Computed values

Task: estimate the r²SCAN result for Er3Cu4Sn4 (C2/m).
Answer: Im ε_inter at ħω = 0.5 eV 28, Im ε_inter at ħω = 0.75 eV 22, Im ε_inter at ħω = 1 eV 18, Im ε_inter at ħω = 1.25 eV 17, Im ε_inter at ħω = 1.5 eV 23 and Im ε_inter at ħω = 2 eV 18

Task: estimate the r²SCAN result for Mo2BC (molybdenum borocarbide) (#63).
Answer: mean force-constant self-term for Mo 266 N/m, mean force-constant self-term for B 226 N/m and mean force-constant self-term for C 244 N/m

Task: estimate the HSE result for Mg2CdZnSe4 (Pmm2).
Answer: heat of formation -1.11 eV/atom

Q: What does r2SCAN with the coupling to phonons give for HfB (hafnium monoboride) (#63)?
A: The electronic heat capacity coefficient γel (r2SCAN functional) is 2.48 mJ/(mol K²).